orthorhombic V2B3 (010)/hexagonal ZrTe (10-10) | r2SCAN+rVV10 | interfacial work of separation 1.76 J m-2 | smallest cross-interface atomic separation 2.56 Å | ΔΦ (V2B3 relative to ZrTe) -0.53 eV
orthorhombic K2PtS2 (011)/rhombohedral KLaO2 (10-14) | r2SCAN+rVV10 | interfacial work of separation 0.39 J m-2 | smallest cross-interface atomic separation 2.81 Å | interfacial dipole 0.01 eV
trigonal Ba5Nb4O15 (0001)/rhombohedral MoS2 (0001) | r2SCAN+rVV10 | interfacial work of separation 0.382 J m-2 | smallest cross-interface atomic separation 3.49 Å | interfacial dipole -0.564 eV
orthorhombic Sb2S3 (100)/tetragonal PrOBr (001) | r2SCAN+rVV10 | interfacial work of separation 0.17 J m-2 | smallest cross-interface atomic separation 3.35 Å | interfacial dipole 0.02 eV
monoclinic Pd7Se2 (001)/orthorhombic Cu3Al (100), coincidence cell 4 | r2SCAN+rVV10 | interfacial work of separation 2.56 J m-2 | smallest cross-interface atomic separation 2.34 Å | ΔΦ (Pd7Se2 relative to Cu3Al) 0.0480 eV
I41/amd ThCl4(001) on I4/mmm Sr3Ti2O7(001) | r2SCAN+rVV10 | interfacial work of separation 0.925 J m-2 | smallest cross-interface atomic separation 2.07 Å | interfacial dipole 2.63 eV
cubic Si (110)/orthorhombic CaTiO3 (001) | r2SCAN+rVV10 | interfacial work of separation 1.89 J m-2 | smallest cross-interface atomic separation 1.68 Å | interfacial dipole 0.93 eV
Ti (0001) on a SrHfO3 (001) substrate | r2SCAN+rVV10 (remark: this method failed a lab check: a work of adhesion's change between two substrates) | interfacial work of separation 2.36 J m-2 | adhesion work (no more than twice the surface energy of the metal) 2.36 J m-2 | contact angle 91.1 degrees
I41/a HfGeO4(001) on P63mc AlN(10-10) | r2SCAN+rVV10 | interfacial work of separation 1.64 J m-2 | smallest cross-interface atomic separation 1.77 Å | interfacial dipole 0.197 eV
SnSe (100) (Pnma)/rhombohedral RbDyO2 (10-14) | r2SCAN+rVV10 | interfacial work of separation 0.54 J m-2 | smallest cross-interface atomic separation 2.10 Å | interfacial dipole 1.75 eV
hexagonal Nb2GaC (10-10)/cubic CdTe (110) | r2SCAN+rVV10 (remark: this method failed a lab check: work of separation) | interfacial work of separation 0.826 J m-2
Cu (001) on a quartz-type SiO2 (0001) substrate | r2SCAN+rVV10 (remark: this method failed a lab check: a work of adhesion's change between two substrates) | interfacial work of separation 0.33 J m-2 | adhesion work (no more than twice the surface energy of the metal) 0.33 J m-2 | contact angle 147 degrees; vs experimental value: Cu on SiO2: work of adhesion 0.474 J/m² (1423 K, liquid metal, in high vacuum, sessile drop)